Computed values

[hybrid DFT (HSE06)] FeRuAlP (space group Pmm2, orthorhombic), superlattice period 1 + 1 (remark: doubtful: the cell isn't fully relaxed): energy of formation = -0.32 eV/atom